With DFT (PBEsol), we obtain for Co7Cu5 [P3m1] (remark: another spin order may be lower) a total magnetic moment per formula unit of 11.00 μB.

With DFT (r2SCAN), we obtain for AuTi3N [Pm-3m] a total magnetic moment per formula unit of 1.17 μB.